| Compound | Symmetry | measured | Method | Remark | Result |
|---|---|---|---|---|---|
| Bi24CrSb7Te48 | Cm | - | r2SCAN+rVV10 | - | density 7.04 g cm⁻³; formation energy with respect to competing phases 56 meV per atom; cohesive energy 2.75 eV atom⁻¹ |
| a-Si0.6Al0.32Zr0.08O0.72N0.75 | - | - | r2SCAN+rVV10 | a learned potential made the glass | density 3.19 g cm⁻³ |
| orthorhombic TaO5P | #19 | - | r2SCAN | - | density 4.83 g cm⁻³; formation energy with respect to competing phases -176 meV per atom; cohesive energy 6.43 eV atom⁻¹ |
| hexagonal Sr5As3 | #193 | - | r2SCAN+rVV10 | - | density 4.39 g cm⁻³ |
| orthorhombic GeNb2O5 | #47 | - | r2SCAN | - | density 5.63 g cm⁻³; formation energy with respect to competing phases 279 meV per atom; cohesive energy 6.12 eV atom⁻¹; DOS(E_F) 0.22 per eV per atom |
| amorphous Ta91Hf9 oxide | - | - | r2SCAN+rVV10 | a learned potential made the glass | density 7.700 g cm⁻³; elastic modulus (E) 100.585 GPa; average coordination number of the cations 5.698; average bond length d_avg 1.975 Å; formation energy -3.076 eV atom⁻¹ |
| orthorhombic Sn2Ga3Co5 | #63 | - | r2SCAN | - | density 8.63 g cm⁻³ |
| orthorhombic ZrAsP | #62 | - | r2SCAN+rVV10 | - | density 6.14 g cm⁻³; cohesive energy 5.25 eV atom⁻¹; DOS(E_F) 0.147 per eV per atom |
| Ba8Y4CuW3O24 | I4/mmm | - | r2SCAN | - | density 6.80 g cm⁻³ |
| monoclinic Mo2InN3 | #4 | - | r2SCAN+rVV10 | - | density 7.71 g cm⁻³; formation energy with respect to competing phases 18 meV per atom; cohesive energy 5.34 eV atom⁻¹; DOS(E_F) 0.15 per eV per atom |
| monoclinic Zn2Ba3O5 | #12 | - | r2SCAN | - | density 5.81 g cm⁻³; formation energy with respect to competing phases 42 meV per atom; cohesive energy 4.66 eV atom⁻¹ |
| Ag2PdCl4 | Cmce | - | r2SCAN | elastically unstable | density 4.66 g cm⁻³ |
| hexagonal Te2Se | #186 | - | r2SCAN | - | density 5.79 g cm⁻³; formation energy with respect to competing phases 65 meV per atom; cohesive energy 2.31 eV atom⁻¹ |
| monoclinic NiRuAuSi3 | #6 | - | PBEsol | - | density 9.071 g cm⁻³; mean nearest-neighbour distance 2.363 Å; cell parameter a 4.921 Å; unit cell dimension b 3.141 Å; cell parameter along the c axis 10.45 Å; cell angle beta (conventional cell) 90.55 deg |
| ZnSiAs2 | P-4m2 | ZnSiAs2 (chalcopyrite, I-42d): density 4.7 g/cm³ | r2SCAN+rVV10 | - | density 4.76 g cm⁻³; formation energy with respect to competing phases 45 meV per atom; cohesive energy 3.38 eV atom⁻¹ |
| Sc2TiO5 | Cmc21 | - | r2SCAN | - | density 3.62 g cm⁻³; cohesive energy 7.03 eV atom⁻¹ |